First-principles data

HSE06 gives an O-on-N substitution (ON) in tetragonal Zr2N (I41/amd) (1 of 10 replaced) an electronic density of states near the Fermi level (within about 0.4 eV) of 0.339 states/eV per atom. LDA predicts that monoclinic TiSn3S4Te4 (C2) has an electronic density of states near the Fermi level (within about 0.4 eV) of 0.417 states/eV per atom. OFR2 predicts that YbPt3 (Pm-3m) has an electronic density of states near the Fermi level (within about 0.4 eV) of 0.766 states/eV per atom. r²SCAN+D3(BJ) gives Cl substituting for S (site 3 of 4) in Nb2MoReS8 (Imm2) (1 in 16) (remark: doubtful: the average over energy may be far from the value at the Fermi level itself, and can even change the other way) an electronic density of states near the Fermi level (within about 0.4 eV) of 0.409 states/eV per atom. PBEsol gives Y2Zr2BiSb (I4mm) an electronic density of states near the Fermi level (within about 0.4 eV) of 0.890 states/eV per atom and an energy relative to the Cmcm ordering of -2.628 meV atom⁻¹. OFR2 predicts that monoclinic HfTi5N5 (C2/m) has an electronic density of states near the Fermi level (within about 0.4 eV) of 0.474 states/eV per atom. HSE06 predicts that a neutral In-on-Cu antisite (InCu) in tetragonal CuIn2 (I41/acd) (24-site supercell) has an electronic density of states near the Fermi level (within about 0.4 eV) of 0.272 states/eV per atom. rev-vdW-DF2 predicts that triclinic Ru4SeCl9Br2 (P1) (intermediate pair) has an electronic density of states near the Fermi level (within about 0.4 eV) of 0.688 states/eV per atom. PBEsol predicts that trigonal ordered HgMn3S3.5Se0.5 (P3m1) (remark: not the ground state) has an electronic density of states near the Fermi level (within about 0.4 eV) of 0.347 states/eV per atom, a near-EF spin polarization of -54.79 % and a largest atomic spin magnetic moment of 4.320 μ_B. PBEsol predicts that a P-on-C substitution (PC) in rhombohedral Y2CS (R-3m) (1 of 7 replaced) has an electronic density of states near the Fermi level (within about 0.4 eV) of 0.115 states/eV per atom. HISS gives CrFe2GaC (P4/mmm) an electronic density of states near the Fermi level (within about 0.4 eV) of 0.271 states/eV per atom, a near-EF spin polarization of -1.63 % and a largest atomic spin magnetic moment of 2.926 μ_B. r2SCAN predicts that Cu substituting for Ir (11-fold site) in Ir3Si2 (P-3m1) (1 in 18) has an electronic density of states near the Fermi level (within about 0.4 eV) of 0.218 states/eV per atom. mBEEF gives orthorhombic Y2Ga6As7N (Amm2) an electronic density of states near the Fermi level (within about 0.4 eV) of 0.167 states/eV per atom. r2SCAN gives orthorhombic Sc2HfN2 (Immm) an electronic density of states near the Fermi level (within about 0.4 eV) of 0.449 states/eV per atom and a maximum zone-centre vibrational frequency of the computational cell of 545.7 cm⁻¹. optPBE-vdW gives tetragonal IrRu8 (I4/mmm) an electronic density of states near the Fermi level (within about 0.4 eV) of 1.028 states/eV per atom. LDA gives WPt3S8 (P-3m1) (remark: doubtful: it relaxed to a cell whose proportions differ from the given one's by over 8%) an electronic density of states near the Fermi level (within about 0.4 eV) of 0.218 states/eV per atom.